Simulation summary

- PtVNb2 (P42/mmc, No. 131): r²SCAN permittivity at 633 nm (ε1) -4.8, permittivity at 633 nm (ε2) 34
- VGe (P213): r²SCAN permittivity at 633 nm (ε1) 5.7, permittivity at 633 nm (ε2) 18